With DFT-r2SCAN, we obtain for PdTiO4 in Cmmm an ε_1 at 633 nm of 14 and an optical dielectric constant (imaginary part, 633 nm) of 3.0.
Calculations on the Ti-Ru-Zn compound Ti2RuZn in P4/mmm with DFT-PBEsol yield an average volume per atom of 14.5 Å³ per atom.